Simulation summary

At the r2SCAN level, Bi$_4$MgO$_8$ in P$\bar{1}$ shows a calculated bandgap energy of 1.1 eV. According to PET-OMat-S (machine-learned potential), GaScZn$_2$ in P4/mmm has an elastic tensor component C$_{44}$ of 53.30 GPa, a Poisson's ratio from the Hill-averaged bulk and shear moduli of 0.331, an isotropic aggregate V$_P$ of 4.342 km s⁻¹, a v$_t$ (polycrystal) of 2.181 km s⁻¹ and an elastic-constant Debye temperature T$_D$ of 283.6 K. According to r2SCAN, orthorhombic Sr2Si in Pnma (at 600 K) has a frequency below which phonons contribute 50% of κ$_L$ of 40 cm^-1 and a frequency below which phonons contribute 90% of κ$_L$ of 121 cm^-1. At the r2SCAN+rVV10 level, bilayer Mn$_2$SbTe$_2$ (remark: this method failed a lab check: work of separation) shows an energy per unit area required to separate the layers of 0.428 J m-2. At the LDA level, BaS$_3$Sn (010) in Pnma (5.9 Å film) (remark: doubtful: it includes the strain energy of another functional's geometry) shows an E$_{surf}$ of 0.7 J m-2. At the r2SCAN+rVV10 level, BaCl$_6$LaLi in P$\bar{3}$1c shows an occupied Cl 3p band center relative to the valence band maximum of -0.83 eV. According to r2SCAN+SOC, Bi$_2$CsF$_7$ (100) in Cmmm (3.6 Å film) has a surface electron affinity χ of 3.6 eV. At the r2SCAN level, Ni$_5$Sc in F$\bar{4}$3m shows a logarithmic volume derivative of the magnetic moment of 1.09 and a B of 174 GPa. According to WC, MoTaW$_4$ in Cmm2 has a mean density of states in a window of roughly ±0.2 eV centred on E$_F$ of 0.427 states/eV per atom. At the PBEsol+DMFT level, tetrataenite (FeNi) (+1.5% biaxial strain in the (110) plane, other dimensions held) shows a largest screened d-shell local moment in the paramagnetic phase of 2.321 μ_B and a largest instantaneous d-electron local moment of 2.636 μ_B. According to r2SCAN, FeMoNb$_6$ in I4/mmm has an avg. Bader charge (Nb) of 0.22 e, an avg. Bader charge (Mo) of -0.69 e and an avg. Bader charge (Fe) of -0.64 e. At the PBEsol level, BaCrO$_6$SrTa in F$\bar{4}$3m (at 6 GPa) (remark: not the ground state; without LO-TO splitting) shows an ω$_{max}$(Γ) of 845 cm^-1. According to r2SCAN+rVV10, RbCdBr3 in Pnma (at 300 K) has a median free path of the heat carriers of 8.3 nm, a v$_{median}$ of heat-carrying phonons of 1.3 km s⁻¹ and a median relaxation time of heat-carrying phonons of 5.8 ps. At the r2SCAN+rVV10 level, C$_4$H$_4$N$_6$S$_2$ in C2/c shows a d$_{NN}$(H–N) of 1.05 Å, a d$_{NN}$(C–H) of 1.08 Å, a d$_{NN}$(C–N) of 1.33 Å and a d$_{NN}$(C–S) of 1.75 Å. At the PBEsol level, Cd$_2$Pb$_3$S$_5$ in R$\bar{3}$m shows a hole effective mass (harmonic mean over directions) of 0.551 m_0. According to r2SCAN+rVV10 shifted to the HSE06 gap, P$_2$S$_9$Te$_2$ in Cc has a RI at 589 nm (vibration direction 32° from a) of 3.45, a refractive index along the b axis at 589 nm of 3.79 and a n (λ = 589 nm, E at 21° to c) of 4.13. According to PBE+U, Co$_3$Cs$_2$CuF$_{12}$ in R$\bar{3}$m has a formation enthalpy of -2.4 eV atom⁻¹. At the r2SCAN level, ordered SrPt$_3$Ge$_{0.5}$Si$_{0.5}$ in C2/m shows a calculated bandgap energy of 0.0 eV. According to r2SCAN+U, CoO$_6$PtY$_2$ in P2$_1$/c has an incompressibility of 186 GPa. At the r2SCAN+rVV10 with HSE06 band edges level, a sulfur atom occupying a fluorine lattice site (S$_{\mathrm{F}}$) in BaSb$_2$F$_{12}$ (barium hexafluoroantimonate) in P$\bar{1}$ (site 2i at 0.24 0.4 0.55) (remark: further charges may be stable) shows a (3+/2+) thermodynamic transition level above the valence band edge of 2.09 eV, a (3+/2+) thermodynamic transition level below the conduction band edge of 5.29 eV, a (2+/+) thermodynamic transition level above the valence band edge of 2.13 eV, a (2+/+) thermodynamic transition level below the conduction band edge of 5.25 eV, a (+/0) thermodynamic transition level above the valence band edge of 3.85 eV and a (+/0) thermodynamic transition level below the conduction band edge of 3.54 eV. At the r2SCAN level, LaZr2F11 in Ibam shows an electron effective mass of 3.30 m_0. At the r2SCAN level, Au$_4$Ge$_4$Sr$_3$ in Immm shows a real part of the dielectric function at 633 nm of 0.71 and a dielectric loss factor ε″ at 633 nm wavelength of 10. At the r2SCAN level, In$_3$Pd$_6$Zn in P2$_1$/m shows an In 5p PDOS per atom integrated over occupied states of 2.1 and an In 5p-band center vs. E$_F$ (occupied states) of -3.87 eV. According to r2SCAN, CuAlS2 in P-4m2 has an optical dielectric constant calculated with r2SCAN of 5.94.